tetragonal Sr₂HfSnO₆ [I4/m, no. 87] | DFT (PBEsol) | unit-cell volume: 266.9 Å³ | number of formula units Z: 2 | volume per atom: 13.35 Å³
Zn2ZrTiN4 [Pc] | HSE06 hybrid DFT | volume of the conventional unit cell (32 atoms): 387.8 Å³ | volume per atom: 12.12 Å³
orthorhombic Hg₂SeTe [Pmmn, no. 59] | SevenNet-l3i5 (machine-learned potential) | volume of the unit cell: 215.8 Å³ | number of formula units Z: 2
HgPbF6 [R-3] | vdW-DF2 | volume of the conventional unit cell (hexagonal axes): 406.1 Å³ | number of atoms in the cell: 24